Calculated properties

According to DFT (r2SCAN), Hf5S8 (R-3m) (remark: has imaginary modes) has a most imaginary phonon frequency of -31 cm-1 and a highest phonon frequency of 398 cm-1.